compound & case & functional & remark & association energy (Ga$_{\mathrm{Si}}^{-1}$ + V$_{\mathrm{Si}}^{-1}$ ⇌ (Ga$_{\mathrm{Si}}$-V$_{\mathrm{Si}}$)$^{-2}$, energy released on pairing) [eV] & association energy (Ga$_{\mathrm{Si}}^{-1}$ + V$_{\mathrm{Si}}^{-2}$ ⇌ (Ga$_{\mathrm{Si}}$-V$_{\mathrm{Si}}$)$^{-3}$, energy released on pairing) [eV] \\
\hline
4H-silicon carbide & V$_{\mathrm{Si}}$-Ga$_{\mathrm{Si}}$ complex & DFT (r2SCAN) & Ga_Si–v_Si can rearrange into a lower defect; v_Si can rearrange into a lower defect & -0.56 & -0.83 \\